DFT results

According to r2SCAN, AlFe₅ (space group P4/mmm) has a distance to the convex hull of 48 meV atom⁻¹, a cohesive energy (E_coh) of 4.58 eV atom⁻¹, a D(E_F) of 0.61 per eV per atom, a band value of the electronic specific heat coefficient of 8.58 mJ/(mol K²) and a ρ of 7.05 g/cm³.
At the r2SCAN level, Sr2Ni9Ge (space group Cmmm) shows a distance to the convex hull of 78 meV atom⁻¹, a cohesive energy (E_coh) of 4.20 eV atom⁻¹, a D(E_F) of 0.73 per eV per atom, a band value of the electronic specific heat coefficient of 20.6 mJ/(mol K²) and a ρ of 7.48 g/cm³.
According to r2SCAN, Ir₂YZn₄ (space group P4₂/mnm) has a distance to the convex hull of 66 meV atom⁻¹, a cohesive energy (E_coh) of 3.91 eV atom⁻¹, a D(E_F) of 0.44 per eV per atom, a band value of the electronic specific heat coefficient of 7.21 mJ/(mol K²), a ρ of 10.6 g/cm³ and a SOC-corrected formation energy of -0.430 eV atom⁻¹.
According to r2SCAN+rVV10, LaPtSb (space group P6₃mc) has a distance to the convex hull of 0.0 meV atom⁻¹, a cohesive energy (E_coh) of 5.71 eV atom⁻¹, a D(E_F) of 0.20 per eV per atom, a band value of the electronic specific heat coefficient of 1.44 mJ/(mol K²), a ρ of 10.05 g/cm³ and a SOC-corrected formation energy of -1.303 eV atom⁻¹.
At the r2SCAN level, Ca₄LaMg₅ (space group P4/mmm) shows a distance to the convex hull of 20 meV atom⁻¹, a cohesive energy (E_coh) of 2.17 eV atom⁻¹, a D(E_F) of 0.80 per eV per atom, a band value of the electronic specific heat coefficient of 18.9 mJ/(mol K²) and a ρ of 2.22 g/cm³.
At the r2SCAN level, AlTa4S8 (space group F-43m) shows a distance to the convex hull of 45 meV atom⁻¹, a cohesive energy (E_coh) of 5.76 eV atom⁻¹, a D(E_F) of 0.43 per eV per atom, a band value of the electronic specific heat coefficient of 13.1 mJ/(mol K²), a ρ of 6.74 g/cm³ and a SOC-corrected formation energy of -1.215 eV atom⁻¹.
At the r2SCAN+rVV10 level, I₂PtTe (space group P2₁/m) shows a distance to the convex hull of 21 meV atom⁻¹, a cohesive energy (E_coh) of 3.14 eV atom⁻¹, a D(E_F) of 0.02 per eV per atom, a band value of the electronic specific heat coefficient of 0.24 mJ/(mol K²), a ρ of 7.85 g/cm³ and a SOC-corrected formation energy of -0.226 eV atom⁻¹.
At the r2SCAN level, NpAs₂ (neptunium diarsenide) (space group P4/nmm) shows a distance to the convex hull of 41 meV atom⁻¹, a cohesive energy (E_coh) of 4.29 eV atom⁻¹, a D(E_F) of 0.39 per eV per atom, a band value of the electronic specific heat coefficient of 2.76 mJ/(mol K²), a ρ of 9.74 g/cm³ and a SOC-corrected formation energy of -0.921 eV atom⁻¹.
At the r2SCAN level, FeZn₅ (space group Cm) shows a distance to the convex hull of 31 meV atom⁻¹, a cohesive energy (E_coh) of 1.99 eV atom⁻¹, a D(E_F) of 0.37 per eV per atom, a band value of the electronic specific heat coefficient of 5.22 mJ/(mol K²) and a ρ of 7.85 g/cm³.
According to r2SCAN+rVV10, BiLa₄Se₂Sn (space group P2/m) has a distance to the convex hull of 24 meV atom⁻¹, a cohesive energy (E_coh) of 5.23 eV atom⁻¹, a D(E_F) of 0.32 per eV per atom, a band value of the electronic specific heat coefficient of 6.00 mJ/(mol K²), a ρ of 6.73 g/cm³ and a SOC-corrected formation energy of -1.685 eV atom⁻¹.
At the r2SCAN level, Ir₃Sc₂Zr₂ (space group R-3m) shows a distance to the convex hull of 0.0 meV atom⁻¹, a cohesive energy (E_coh) of 6.80 eV atom⁻¹, a D(E_F) of 0.38 per eV per atom, a band value of the electronic specific heat coefficient of 6.23 mJ/(mol K²), a ρ of 10.46 g/cm³ and a SOC-corrected formation energy of -0.965 eV atom⁻¹.
According to r2SCAN, TiMo3B4 (space group Amm2) has a distance to the convex hull of 5 meV atom⁻¹, a cohesive energy (E_coh) of 6.48 eV atom⁻¹, a D(E_F) of 0.45 per eV per atom, a band value of the electronic specific heat coefficient of 8.56 mJ/(mol K²) and a ρ of 7.67 g/cm³.
According to r2SCAN, PtRuSc₂ (space group Fm-3m) has a distance to the convex hull of 16 meV atom⁻¹, a cohesive energy (E_coh) of 6.03 eV atom⁻¹, a D(E_F) of 0.23 per eV per atom, a band value of the electronic specific heat coefficient of 2.16 mJ/(mol K²), a ρ of 9.54 g/cm³ and a SOC-corrected formation energy of -1.017 eV atom⁻¹.
According to r2SCAN+rVV10, GdSc₂Se₄ (space group P2/m) has a distance to the convex hull of 6 meV atom⁻¹, a cohesive energy (E_coh) of 5.39 eV atom⁻¹, a D(E_F) of 0.33 per eV per atom, a band value of the electronic specific heat coefficient of 5.39 mJ/(mol K²) and a ρ of 5.47 g/cm³.
According to r2SCAN, Ge₆Pd₂₀Sr₃ (space group Fm-3m) has a distance to the convex hull of 0.0 meV atom⁻¹, a cohesive energy (E_coh) of 4.39 eV atom⁻¹, a D(E_F) of 0.36 per eV per atom, a band value of the electronic specific heat coefficient of 24.4 mJ/(mol K²) and a ρ of 9.51 g/cm³.
At the r2SCAN level, AgCuF₆Ge (space group P-31c) shows a distance to the convex hull of 99 meV atom⁻¹, a cohesive energy (E_coh) of 3.75 eV atom⁻¹, a D(E_F) of 0.10 per eV per atom, a band value of the electronic specific heat coefficient of 2.07 mJ/(mol K²) and a ρ of 4.77 g/cm³.
According to r2SCAN, Ba₄Ga₃Ge (space group Pmm2) has a distance to the convex hull of 47 meV atom⁻¹, a cohesive energy (E_coh) of 3.10 eV atom⁻¹, a D(E_F) of 0.36 per eV per atom, a band value of the electronic specific heat coefficient of 6.80 mJ/(mol K²) and a ρ of 4.91 g/cm³.
At the r2SCAN level, Pt2Ga (space group Pmma) shows a distance to the convex hull of 0.0 meV atom⁻¹, a cohesive energy (E_coh) of 5.31 eV atom⁻¹, a D(E_F) of 0.15 per eV per atom, a band value of the electronic specific heat coefficient of 1.02 mJ/(mol K²), a ρ of 17.06 g/cm³ and a SOC-corrected formation energy of -0.536 eV atom⁻¹.
At the r2SCAN+rVV10 level, BiRhS2 (space group P3m1) shows a distance to the convex hull of 83 meV atom⁻¹, a cohesive energy (E_coh) of 4.09 eV atom⁻¹, a D(E_F) of 0.17 per eV per atom, a band value of the electronic specific heat coefficient of 1.56 mJ/(mol K²), a ρ of 7.47 g/cm³ and a SOC-corrected formation energy of -0.449 eV atom⁻¹.
According to r2SCAN+rVV10, PdSbTe (space group P2₁/c) has a distance to the convex hull of 22 meV atom⁻¹, a cohesive energy (E_coh) of 3.61 eV atom⁻¹, a D(E_F) of 0.47 per eV per atom, a band value of the electronic specific heat coefficient of 3.30 mJ/(mol K²), a ρ of 7.98 g/cm³ and a SOC-corrected formation energy of -0.356 eV atom⁻¹.
At the r2SCAN level, BiCu₄Sr (space group F-43m) shows a distance to the convex hull of 323 meV atom⁻¹, a cohesive energy (E_coh) of 3.29 eV atom⁻¹, a D(E_F) of 0.25 per eV per atom, a band value of the electronic specific heat coefficient of 3.54 mJ/(mol K²), a ρ of 8.60 g/cm³ and a SOC-corrected formation energy of 0.002 eV atom⁻¹.
According to r2SCAN, Ca₃Mg₈Zn₃ (space group Immm) has a distance to the convex hull of 103 meV atom⁻¹, a cohesive energy (E_coh) of 1.79 eV atom⁻¹, a D(E_F) of 0.54 per eV per atom, a band value of the electronic specific heat coefficient of 17.9 mJ/(mol K²) and a ρ of 2.50 g/cm³.
At the r2SCAN level, PuPd2Si2 (space group I4/mmm) shows a distance to the convex hull of 0.0 meV atom⁻¹, a cohesive energy (E_coh) of 4.99 eV atom⁻¹, a D(E_F) of 0.85 per eV per atom, a band value of the electronic specific heat coefficient of 10.00 mJ/(mol K²), a ρ of 9.87 g/cm³ and a SOC-corrected formation energy of -0.831 eV atom⁻¹.
According to r2SCAN+rVV10, Ba2Pd2As (space group C2/m) has a distance to the convex hull of 144 meV atom⁻¹, a cohesive energy (E_coh) of 4.09 eV atom⁻¹, a D(E_F) of 0.44 per eV per atom, a band value of the electronic specific heat coefficient of 5.15 mJ/(mol K²) and a ρ of 6.61 g/cm³.
According to r2SCAN, Fe₄NiTi₅ (space group P4/mmm) has a distance to the convex hull of 16 meV atom⁻¹, a cohesive energy (E_coh) of 4.92 eV atom⁻¹, a D(E_F) of 0.49 per eV per atom, a band value of the electronic specific heat coefficient of 11.5 mJ/(mol K²) and a ρ of 6.60 g/cm³.
According to r2SCAN, RuCu3Al4 (space group P4/mmm) has a distance to the convex hull of 58 meV atom⁻¹, a cohesive energy (E_coh) of 4.42 eV atom⁻¹, a D(E_F) of 0.35 per eV per atom, a band value of the electronic specific heat coefficient of 6.72 mJ/(mol K²) and a ρ of 6.40 g/cm³.
At the r2SCAN level, CaO₆PtRa₂ (space group Fm-3m) shows a distance to the convex hull of 0.0 meV atom⁻¹, a cohesive energy (E_coh) of 4.90 eV atom⁻¹, a D(E_F) of 0.24 per eV per atom, a band value of the electronic specific heat coefficient of 5.7 mJ/(mol K²), a ρ of 8.56 g/cm³ and a SOC-corrected formation energy of -2.145 eV atom⁻¹.
At the r2SCAN level, AgBa₂Ge₄Mg₃ (space group P-4m2) shows a distance to the convex hull of 88 meV atom⁻¹, a cohesive energy (E_coh) of 3.19 eV atom⁻¹, a D(E_F) of 0.38 per eV per atom, a band value of the electronic specific heat coefficient of 8.9 mJ/(mol K²) and a ρ of 5.09 g/cm³.
At the r2SCAN level, Fe₁₀HfZr (space group Pmmm) shows a distance to the convex hull of 101 meV atom⁻¹, a cohesive energy (E_coh) of 4.91 eV atom⁻¹, a D(E_F) of 0.48 per eV per atom, a band value of the electronic specific heat coefficient of 13.6 mJ/(mol K²), a ρ of 8.32 g/cm³ and a SOC-corrected formation energy of -0.022 eV atom⁻¹.
At the r2SCAN level, AlMgRh₂ (space group Fm-3m) shows a distance to the convex hull of 0.0 meV atom⁻¹, a cohesive energy (E_coh) of 4.94 eV atom⁻¹, a D(E_F) of 0.27 per eV per atom, a band value of the electronic specific heat coefficient of 2.52 mJ/(mol K²) and a ρ of 7.74 g/cm³.
According to r2SCAN, NbRhZn₂ (space group F-43m) has a distance to the convex hull of 85 meV atom⁻¹, a cohesive energy (E_coh) of 4.03 eV atom⁻¹, a D(E_F) of 0.07 per eV per atom, a band value of the electronic specific heat coefficient of 0.64 mJ/(mol K²) and a ρ of 9.25 g/cm³.
At the r2SCAN level, MgPdRuSc (space group P4mm) shows a distance to the convex hull of 70 meV atom⁻¹, a cohesive energy (E_coh) of 4.61 eV atom⁻¹, a D(E_F) of 0.45 per eV per atom, a band value of the electronic specific heat coefficient of 4.28 mJ/(mol K²) and a ρ of 7.11 g/cm³.